[DFT (PBEsol)] Na4Ga4As3P (space group P1, triclinic): volume per atom = 23 A^3/atom
[DFT (r2SCAN)] LiAl2AsS2 (space group I-4m2, tetragonal): volume per atom = 21 A^3/atom